First-principles data

* Ba3MnSb2O9 (space group C2/c), (001) surface, ending in half a plane of Mn over O, from the bulk band edges: r2SCAN+U valence band maximum below the vacuum level 3.80 eV